We ran HSEsol on A15 Cr3Ru (space group Pm-3n) and found that its Poisson's ratio (Hill average) is 0.341, its longitudinal speed of sound in a polycrystal is 7.140 km/s, its transverse speed of sound in a polycrystal is 3.507 km/s and its elastic Debye temperature is 517.8 K.